Simulation summary

Formula, Space group, System, Method, Highest power factor over relaxation time (300 K) [×10¹⁰ W/(m K² s)], Highest power factor over relaxation time (600 K) [×10¹⁰ W/(m K² s)], Highest power factor over relaxation time (900 K) [×10¹⁰ W/(m K² s)]
AgYBaTeSe2, Cmcm, holes in the valence band, r2SCAN + SOC, 4.5, 12, 19
AlTl2F5, Cmcm, conduction electrons, HSE06 + SOC, 6.8, 20, 35